Computed values

Compound; Space group; Theory; V(300 K) from r2SCAN+U including phonons [Å³/atom]
lanthanum titanium ruthenium oxide (LaTiRuO6); P6322; r2SCAN+U, at 300 K with vibrations; 13.37